r2SCAN run on Ni7PdPt4 [P-1] finished: E_hull = 41 meV/atom, cohesive energy (E_coh) = 5.01 eV per atom, electronic density of states at the Fermi level N(EF) = 1.06 per eV per atom, band-structure Sommerfeld coefficient γ_band = 30.0 mJ/(mol K²), ρ = 14.06 g/cc, formation energy E_f calculated with spin–orbit coupling (SOC) = -0.056 eV per atom
r2SCAN run on V₅Ga [Cmmm] finished: E_hull = 25 meV/atom, cohesive energy (E_coh) = 4.53 eV per atom, electronic density of states at the Fermi level N(EF) = 0.80 per eV per atom, band-structure Sommerfeld coefficient γ_band = 11.34 mJ/(mol K²), ρ = 6.55 g/cc
r2SCAN run on YNi₂RuGa₄ [R3̄m] finished: E_hull = 77 meV/atom, cohesive energy (E_coh) = 4.37 eV per atom, electronic density of states at the Fermi level N(EF) = 0.42 per eV per atom, band-structure Sommerfeld coefficient γ_band = 7.92 mJ/(mol K²), ρ = 7.80 g/cc
r2SCAN run on LaAuAl₂ [Cmcm] finished: E_hull = 87 meV/atom, cohesive energy (E_coh) = 4.30 eV per atom, electronic density of states at the Fermi level N(EF) = 0.22 per eV per atom, band-structure Sommerfeld coefficient γ_band = 2.08 mJ/(mol K²), ρ = 7.63 g/cc, formation energy E_f calculated with spin–orbit coupling (SOC) = -0.695 eV per atom
r2SCAN run on SrCaLa2 [P4mm] finished: E_hull = 50 meV/atom, cohesive energy (E_coh) = 2.89 eV per atom, electronic density of states at the Fermi level N(EF) = 1.11 per eV per atom, band-structure Sommerfeld coefficient γ_band = 10.44 mJ/(mol K²), ρ = 3.88 g/cc
r2SCAN run on ZrCo6Zn5 [Cmmm] finished: E_hull = 147 meV/atom, cohesive energy (E_coh) = 3.44 eV per atom, electronic density of states at the Fermi level N(EF) = 0.56 per eV per atom, band-structure Sommerfeld coefficient γ_band = 15.7 mJ/(mol K²), ρ = 8.43 g/cc
r2SCAN run on Sr8MgZn2 [C2/m] finished: E_hull = 63 meV/atom, cohesive energy (E_coh) = 1.75 eV per atom, electronic density of states at the Fermi level N(EF) = 0.71 per eV per atom, band-structure Sommerfeld coefficient γ_band = 18.5 mJ/(mol K²), ρ = 2.98 g/cc
r2SCAN run on Y₂Pt₄InAl₃ [P4̄m2] finished: E_hull = 68 meV/atom, cohesive energy (E_coh) = 5.52 eV per atom, electronic density of states at the Fermi level N(EF) = 0.53 per eV per atom, band-structure Sommerfeld coefficient γ_band = 12.4 mJ/(mol K²), ρ = 10.13 g/cc, formation energy E_f calculated with spin–orbit coupling (SOC) = -1.094 eV per atom
r2SCAN run on V₂Ga₃Al₄ [C2/m] finished: E_hull = 89 meV/atom, cohesive energy (E_coh) = 3.77 eV per atom, electronic density of states at the Fermi level N(EF) = 0.36 per eV per atom, band-structure Sommerfeld coefficient γ_band = 7.56 mJ/(mol K²), ρ = 5.27 g/cc
r2SCAN run on LaIrBN [P4/nmm] finished: E_hull = 0.0 meV/atom, cohesive energy (E_coh) = 6.75 eV per atom, electronic density of states at the Fermi level N(EF) = 0.20 per eV per atom, band-structure Sommerfeld coefficient γ_band = 1.92 mJ/(mol K²), ρ = 10.38 g/cc, formation energy E_f calculated with spin–orbit coupling (SOC) = -1.235 eV per atom
r2SCAN run on Sr3Pd3Si2 [Pnma] finished: E_hull = 19 meV/atom, cohesive energy (E_coh) = 4.13 eV per atom, electronic density of states at the Fermi level N(EF) = 0.39 per eV per atom, band-structure Sommerfeld coefficient γ_band = 7.36 mJ/(mol K²), ρ = 5.68 g/cc
r2SCAN run on Ca₃Cu₉Al₂ [Immm] finished: E_hull = 62 meV/atom, cohesive energy (E_coh) = 3.61 eV per atom, electronic density of states at the Fermi level N(EF) = 0.42 per eV per atom, band-structure Sommerfeld coefficient γ_band = 14.0 mJ/(mol K²), ρ = 5.16 g/cc